First-principles data

PET-OMat-S (machine-learned potential) gives the point defect Se_Te in CsRbTe [P4/nmm] (on 1 of 8 sublattice sites) a substitutional energy of -0.1 eV. DFT-r2SCAN predicts that Sr4PtO6 [R-3c] has an enthalpy of formation of -2.5 eV/atom.